W in Im-3m by PBE => unit-cell volume 32.03 Å³, number of atoms in the cell 2
CsSc(SeO3)2 in Pnma, orthorhombic by r²SCAN+D4 => unit-cell volume 680.8 Å³, number of atoms in the cell 40, volume per atom 17.02 Å³
Cs2BiSb in P212121 by r2SCAN => unit-cell volume (16 atoms) 800.2 Å³, volume per atom 50.01 Å³
NaCl-type CaTe by r²SCAN+rVV10 => unit-cell volume (Z = 4) 255.8 Å³
BiTeI in P3m1, trigonal by PBE0 => unit-cell volume 123.4 Å³, number of formula units Z 1
VSnS4 in Cmmm, orthorhombic by MACE-MPA-0 (machine-learned potential) => unit-cell volume 248.4 Å³, number of formula units Z 2
Ti3Ta3C4 in P3m1, trigonal by r2SCAN => unit-cell volume (Z = 1) 128.3 Å³
Re3MnGa2Al2Si4 in P4mm, tetragonal by r2SCAN => unit-cell volume 158.5 Å³, number of formula units Z 1, volume per atom 13.21 Å³
WMo2Se2Te4 in P3m1, trigonal by LDA => unit-cell volume 208.0 Å³, number of formula units Z 1
Pb2SnHgTe4 in P4mm, tetragonal by MACE-MPA-0 (machine-learned potential) => unit-cell volume 267.1 Å³, number of atoms in the cell 8
Pt2SnBi in P-6m2, hexagonal by r2SCAN => unit-cell volume 86.47 Å³, number of atoms in the cell 4
PdAl in Cmcm by PET-MAD-S 1.6 (machine-learned potential) => unit-cell volume 119.0 Å³, number of formula units Z 4
CSe2 in Pbcn by r²SCAN+D3(BJ) => unit-cell volume 356.4 Å³, number of atoms in the cell 12, volume per atom 29.70 Å³
MgSnVO3F3 in P21 by r²SCANh => unit-cell volume 202.9 Å³, number of formula units Z 2
Li7Sn3 in P21/m, monoclinic by r2SCAN => unit-cell volume (20 atoms) 364.0 Å³
La5Si3 in I4/mcm, tetragonal by HSEsol => unit-cell volume 869.4 Å³, number of formula units Z 4, volume per atom 27.17 Å³
AgNiSn2 in P-3m1, trigonal by PBEsol => unit-cell volume 78.19 Å³, number of atoms in the cell 4
RbNaNpCl6 in P-31c, trigonal by r²SCAN+U => unit-cell volume 616.5 Å³, number of formula units Z 2
Al3P2As in C222, orthorhombic by PBEsol => unit-cell volume 509.9 Å³, number of formula units Z 4, volume per atom 21.25 Å³
HfV5Cr2 in I4/mmm by r2SCAN => unit-cell volume 219.1 Å³, number of atoms in the cell 16
Ba2EuTaO6 in R-3 by r2SCAN => unit-cell volume (hexagonal axes, 30 atoms) 463.8 Å³, volume per atom 15.46 Å³
TlCa2AcTe4 in P2/m, monoclinic by r²SCAN+rVV10 => unit-cell volume (Z = 1) 283.0 Å³, volume per atom 35.38 Å³
Ca2PtNiGe2 in P-4m2, tetragonal by MS-B86bl => unit-cell volume (Z = 1) 123.6 Å³
Ge6SSe2Te3 in C2, monoclinic by PBE => unit-cell volume (Z = 2) 610.4 Å³, volume per atom 25.44 Å³
SnSiO4 in P-421m by rigid-ion Morse (force field) => unit-cell volume (12 atoms) 120.9 Å³
Na2Li2P2S6 in C2/m, monoclinic by r2SCAN => unit-cell volume 508.6 Å³, number of formula units Z 2
KAlC in P4/nmm, tetragonal by r2SCAN => unit-cell volume 140.4 Å³, number of formula units Z 2
Pt5Au in Cmmm by EAM (force field) => unit-cell volume (Z = 2) 184.3 Å³
Rb2MnI4 in I4/mmm by HISS => unit-cell volume (Z = 2) 616.7 Å³
ordered Hf0.5Ti0.5O2 in I-4m2, tetragonal by SG4 => unit-cell volume 150.9 Å³, number of atoms in the cell 12
K4ZnHgCl8 in Pm, monoclinic by r2SCAN => unit-cell volume 418.0 Å³, number of formula units Z 1
Sc3Sn in Pm-3m, cubic by WC => unit-cell volume 88.54 Å³, number of formula units Z 1